When ZnS (hexagonal, P63mc) is measured, the refractive index is 2.35 (at 633 nm, in the basal plane). When ZnS (phase not stated) is measured, the refractive index is 2.378 (single crystal, at 589.3 nm, along c, uniaxial (hexagonal) form). With r2SCAN, we obtain for 8H-ZnS a n (E ⊥ c) of 2.327 and a refractive index for polarisation parallel to the c-axis of 2.332.
Calculations on BiGa2Te4 [I4/m, no. 87] with r2SCAN+rVV10 yield a Vzz at the Bi nucleus of -56.1 ×10²¹ V/m², an electric field gradient asymmetry η at the bismuth nucleus of 0.01, a Bi quadrupolar coupling magnitude of 572 MHz, a highest NQR transition frequency for Bi of 95.4 MHz, a Vzz at the Ga nucleus of -0.76 ×10²¹ V/m² and an electric field gradient asymmetry η at the gallium nucleus of 0.07.
With r2SCAN+U, we obtain for TlVW2O8 [P-3m1, no. 164] a net spin moment of 0.00 μB/atom.
Calculations on YPtCuSn2 [I-4m2, no. 119] with r2SCAN yield an ε2^inter(0.5 eV) of 21, an ε2^inter(0.75 eV) of 24, an ε2^inter(1 eV) of 26, an ε2^inter(1.25 eV) of 13, an ε2^inter(1.5 eV) of 14 and an ε2^inter(2 eV) of 14.
With PBEsol, we obtain for Mg3HgS4 [Cmmm, no. 65] a wavenumber of the lowest-lying optical phonon at the Brillouin zone centre (negative if imaginary) of 48.37 1/cm.
With r2SCAN + SOC, we obtain for YMnCoSi2 [I-4m2, no. 119] a μ_orb of Co (spins ∥ c) of 0.006 μ_B and a Co orbital magnetic moment (spin quantization axis along a) of 0.025 μ_B.
With r2SCAN, we obtain for Mg18In11 [Cm] a nearest-neighbour bond length d(Mg–In) of 2.85 angstrom and a NN Mg–Mg separation of 2.98 angstrom.
With r2SCAN, we obtain for SrRh2Sn2 [I4/mmm, no. 139] an unscreened free-electron (Drude) plasma energy of 3.87 eV, an unscreened plasma energy (minimum over polarisation directions) of 3.41 eV, a lowest-energy plasmon of 12.18 eV, a localised surface plasmon Q factor (−ε1/ε2) for 633 nm light of 0.02, a solar absorptance of an opaque sample of 46 % and a daylight transmittance of a 10 nm film of 33 %.
With HSE06, we obtain for MnPt2O6 [P-31m] a high-frequency dielectric constant ε∞ of 10.1, a real part of the refractive index of 3.17, a linear birefringence of 0.040, an electronic zero-frequency reflectivity R(0) of 0.271 and an optical polarizability of 16.3 Å³ per formula unit.
With r2SCAN, we obtain for BaAg4Sb2 [P42/mnm] a Ba 5d partial density of states at the Fermi level per eV per Ba atom of 0.16, an Ag 4d partial density of states at the Fermi level per eV per Ag atom of 0.046, a Sb 5s partial density of states at the Fermi level per eV per Sb atom of 0.029 and a Sb 5p partial density of states at the Fermi level per eV per Sb atom of 0.39.
Calculations on RbTlAgF3 [P21/m, no. 11] with r2SCAN yield a calculated Eg^dir (with SOC) of 2.28 eV.
With WC, we obtain for SnGeSi4 [I-4m2, no. 119] (+3.6% shear, axes [110] and [001]) an E(ε) − E(0) of 5.488 meV per atom and a shear stress σs of 2.159 GPa.